VFeCoAg in Pmmm, No. 47 by PBEsol+DMFT -> γel 31.764 mJ/(mol K²)
TiAu3 in Pm-3m, No. 221 by PBEsol+DMFT -> γel 38.632 mJ/(mol K²)
AlTiN2 in P4/mmm, No. 123 by r2SCAN -> lattice vibrational entropy at 50 K 0.8 J/(mol K), lattice vibrational entropy at 100 K 6.4 J/(mol K), lattice vibrational entropy at 200 K 29.2 J/(mol K), lattice vibrational entropy at 298 K 53.6 J/(mol K), lattice vibrational entropy at 600 K 110.8 J/(mol K), lattice vibrational entropy at 1000 K 158.8 J/(mol K)
NiCu3Al in Cm by PBEsol+DMFT -> γel 11.010 mJ/(mol K²)
Cu5Se3 in P42/mnm, No. 136 by PET-MAD, harmonic, at constant volume, on a structure that the potential relaxed and DFT didn't -> harmonic phonon heat capacity at 298 K calculated with a machine-learned potential 192.0 J/(mol K)
LuRuGe in Pnma, No. 62 by r2SCAN -> distance to the convex hull 33 meV atom⁻¹, E_coh 5.59 eV/atom, electronic density of states at the Fermi level N(EF) 0.77 per eV per atom, bare Sommerfeld coefficient 5.46 mJ/(mol K²), mass per unit volume 10.84 g/cm^3
Ni2In with Pd on 5 of 16 Ni sites by r2SCAN (remark: it fails the test of stability) -> excess volume relative to the pure elements -13.41 %, enthalpy of formation from the elements -0.2035 eV/atom, energy above competing phases 0.0980 eV/atom
MnNi15Sn4 in P4/mmm by r2SCAN -> distance to the convex hull 16 meV atom⁻¹, E_coh 4.44 eV/atom, electronic density of states at the Fermi level N(EF) 0.62 per eV per atom, bare Sommerfeld coefficient 29.0 mJ/(mol K²), mass per unit volume 9.52 g/cm^3, DFT+SOC formation energy -0.131 eV/atom